Computed values

Q: What does DFT (PBEsol) give for CdMg2S5Zn2 [Cm, #8]?
A: The effective mass of electrons is 0.20 m₀.

Q: What does r2SCAN meta-GGA give for SrMgS4 [I222]?
A: The effective mass of electrons is 0.52 m₀.

Q: What does DFT-LDA give for C12H28NiP2Se4 [P21/c, #14] (at 1.5 GPa)?
A: The effective mass of electrons is 2.06 m₀.

Task: estimate the r2SCAN+U result for NaCo2(SeO4)2(OH)·H2O [Cm, #8].
Answer: effective mass of electrons 0.56 m₀